Computed values

[SevenNet-l3i5 (machine-learned potential)] AlIn₆Sb₇ in R3: cell volume (hexagonal axes, 42 atoms) = 1495 Å³, volume per atom = 35.59 Å³
[PBEsol] iron in Fm3̄m (remark: doubtful): unit cell volume (4 atoms) = 39.38 Å³
[r2SCAN+rVV10] Zn₃CdI₆ in P2₁/m: volume of the conventional unit cell = 714.6 Å³, number of formula units Z = 2
[PBEsol] AlGa₅P₃As₃ in Pm: volume of the unit cell = 256.6 Å³, number of formula units Z = 1
[r2SCAN+rVV10] hexagonal lanthanum chloride: cell volume V (Z = 2) = 210.7 Å³
[rVV10] Nb₃SeTe₈ in C2/m: unit cell volume (Z = 2) = 696.9 Å³
[r²SCAN] GeHfCSn in P3m1: cell volume (4 atoms) = 78.18 Å³
[r²SCAN] Ag₂Sb in Fm3̄m: cell volume = 279.2 Å³, number of formula units Z = 4
[HSE12s] Ni4IrCu2 in C2/m: conventional cell volume = 160.3 Å³, number of atoms in the cell = 14
[HSE06] SrO3 in Aea2: volume of the unit cell = 230.8 Å³, number of atoms in the cell = 16
[PET-OMAD-S (machine-learned potential)] AlInSb₂ in P4̄m2: unit cell volume = 126.9 Å³, number of formula units Z = 1, volume per atom = 31.72 Å³
[r²SCAN] Sr2MgGa3 in Cm: volume of the unit cell (12 atoms) = 302.9 Å³